Calculated properties

Crystal, Symmetry, Theory, Distance to the next valence band of its spin [eV]
SrRuTaO6, P312, r²SCAN, 0.12
MgMnWO6, "P4_2nm, #102", r²SCAN+U, 0.30
CoInZrS3, "Cmcm, #63", r²SCAN, 0.12
Ni3(PO4)2, P21/c, r²SCAN+U, 0.01
BiCu2O2(PO4), "Pnma, #62", r²SCAN, 0.00
NaLi3NiTeO6, "C2, #5", r²SCAN+U, 0.03
Tl3CrNp2S6, "C2/m, #12", r²SCAN, 0.13
Cs4TlMn3Br12, "Im-3m, #229", r²SCAN+U+rVV10, 0.46
Ca3Ge3Mo2O12, "Ia-3d, #230", r²SCAN+U, 0.00
Ac2NiO4, "I4/mmm, #139", r²SCAN+U, 0.45
Ba2HTeO6, P1, r²SCAN, 0.04
La4Cu6MnS10, "P-1, #2", r²SCAN, 0.00